Formula	Theory	Remark	Vibrational entropy at 300 K [k_B per atom]	Zero-point energy [meV per atom]
amorphous In60Al40 oxide	r2SCAN+rVV10	a learned potential made the glass	2.29	72.3
amorphous C70H30 at 1.951 g/cm³	r2SCAN+rVV10	a learned potential made the glass	0.660	209
glassy Se₀.₇Ge₀.₁₈Te₀.₁₂	r2SCAN+rVV10	a learned potential made the glass	5.14	25.9
amorphous B78N22 at 2.094 g/cm³	r2SCAN+rVV10	a learned potential made the glass; the alloy has partly unmixed	0.921	130
glassy Hf₀.₇₅Si₀.₀₉Zr₀.₀₉Ta₀.₀₇O₂.₀₄	r2SCAN+rVV10	a learned potential made the glass	2.35	71.3
glassy Si₀.₆₈Al₀.₁₈P₀.₁₄O₁.₉₈	r2SCAN+rVV10	a learned potential made the glass	1.72	103
an amorphous solid of 38.7% Si3N4, 61.3% AlN by moles	r2SCAN+rVV10	a learned potential made the glass	1.26	106
amorphous Al64Si36 oxide	r2SCAN+rVV10	a learned potential made the glass	1.62	96.5
glassy silicon zirconium oxynitride (Si₀.₈₃Zr₀.₁₇O₁.₅₅₆N₀.₂₉₆)	r2SCAN+rVV10	a learned potential made the glass	1.70	99.7
glassy Si₀.₄₅Se₀.₃As₀.₂₅	r2SCAN+rVV10	a learned potential made the glass	3.64	43.0
amorphous Al95Hf5 oxide	r2SCAN+rVV10	a learned potential made the glass	1.60	90.0
glassy Hf₀.₇₈Mg₀.₂₂Ox	r2SCAN+rVV10	a learned potential made the glass	2.37	68.1